{"compound": "BaMnO3", "space_group": "P63cm", "method": "r2SCAN+U", "energy above hull [meV/atom]": 0.0, "density [g/cm³]": 5.79, "lab value": "BaMnO3 (β, hexagonal, P63/mmc): density 6.07 g/cm³ (pycnometry)"}